Simulation summary

1. tetragonal LaY<sub>2</sub>Si<sub>6</sub>N<sub>11</sub> (P4bm): DD-r2SCANH with spin-orbit coupling difference between the lowest direct and fundamental band gaps (E<sub>dir</sub> − E<sub>g</sub>) in DD-r2SCANH 0.00 eV